r2SCAN run on GeLaMn2N (Cmcm) finished: modulus of elasticity in shear = 67 GPa, elastic modulus (E) = 163 GPa
r2SCAN run on BaN3Th2 (C2/m) finished: modulus of elasticity in shear = 59 GPa, elastic modulus (E) = 153 GPa
r2SCAN+U run on FHMgO11Si4V2 (P-1) finished: modulus of elasticity in shear = 26 GPa, elastic modulus (E) = 68 GPa
r2SCAN run on copper magnesium tin selenide (Pmn21) finished: modulus of elasticity in shear = 21.8 GPa, elastic modulus (E) = 58.3 GPa, Poisson's ratio = 0.33, mass per unit volume = 5.06 g cm⁻³, bulk modulus B = 58.7 GPa, universal anisotropy = 0.29 [experiment: Cu2MgSnSe4 (tetragonal, I-42m): density = 5.188 g/cm³ (polycrystal, directly measured)]
r2SCAN run on PdV2S4 (P-1) finished: modulus of elasticity in shear = 37.6 GPa, elastic modulus (E) = 95.0 GPa, Poisson's ratio = 0.26, mass per unit volume = 4.61 g cm⁻³, bulk modulus B = 56.6 GPa, universal anisotropy = 1.8
r2SCAN run on SnZnZr6 (Pm-3) finished: modulus of elasticity in shear = 55 GPa, elastic modulus (E) = 140 GPa
r2SCAN run on BeLiSb (P63mc) finished: modulus of elasticity in shear = 50.6 GPa, elastic modulus (E) = 118 GPa, Poisson's ratio = 0.16, mass per unit volume = 4.50 g cm⁻³, bulk modulus B = 58.1 GPa, universal anisotropy = 0.04
r2SCAN+rVV10 run on AuS6Ta2 (C2/m) finished: modulus of elasticity in shear = 26.9 GPa, elastic modulus (E) = 68.1 GPa, Poisson's ratio = 0.26, mass per unit volume = 6.97 g cm⁻³, bulk modulus B = 33.4 GPa, universal anisotropy = 5.4